DFT results

compound & space group & method & result \\
\hline
RbMgAlF6 & Imma & r2SCAN meta-GGA & unit-cell volume 494.6 Å³; number of atoms in the cell 36 \\
BaO$_6$BrCl & Cc & DFT (PBEsol) & conventional cell volume 635.3 Å³; number of formula units Z 4 \\
β-TeO2 & Pbca & rev-vdW-DF2 & unit-cell volume (Z = 8) 363.7 Å³ \\
Ta2O5 & I4/mmm & optB88-vdW & unit cell volume 266.9 Å³; number of formula units Z 2 \\
IrCoNiSi6 & I4mm & SevenNet-l3i5 (machine-learned potential) & volume of the unit cell 249.1 Å³; number of atoms in the cell 18 \\
Mg$_5$Sn$_3$Se$_8$ & R$\bar{3}$m & HSE06 hybrid DFT & unit cell volume (hexagonal axes, 48 atoms) 1117 Å³ \\
AlW3 & Fm-3m & EAM (force field) & conventional cell volume (16 atoms) 266.0 Å³; volume per atom 16.62 Å³ \\
Ca$_6$AuAg & I4/mmm & r2SCAN meta-GGA & volume of the conventional unit cell 528.7 Å³; number of formula units Z 2 \\
half-Heusler HfIrBi & - & r2SCAN-L & unit cell volume (12 atoms) 267.1 Å³; volume per atom 22.26 Å³ \\
Li$_2$PbIn & P4/mmm & DFT (PBE) & unit-cell volume (Z = 1) 85.15 Å³ \\
TiIr$_2$Ga & I4/mmm & DFT (PBEsol) & unit cell volume 113.0 Å³; number of atoms in the cell 8 \\
FrSbO3 & R-3 & rev-vdW-DF2 & unit-cell volume (hexagonal axes) 664.5 Å³; number of atoms in the cell 30; volume per atom 22.15 Å³ \\
BiSb & R-3m & r2SCAN+D4 & unit-cell volume (hexagonal axes, 12 atoms) 415.8 Å³ \\
LiYPCl & R3m & PBE+D3(BJ) & cell volume (hexagonal axes) 254.7 Å³; number of formula units Z 3 \\
WSi$_4$C$_5$ & R3m & r2SCAN meta-GGA & unit cell volume (hexagonal axes, 30 atoms) 325.5 Å³; volume per atom 10.85 Å³ \\
CaSc$_2$O$_4$ & Pnma & HSE06 hybrid DFT & volume of the unit cell 328.4 Å³; number of formula units Z 4 \\